Calculations on SrNi6Ga12 (space group R-3m) with r²SCAN yield an average Sr Bader charge of 1.39 e, an average Ni Bader charge of -0.51 e and an average Ga Bader charge of 0.14 e.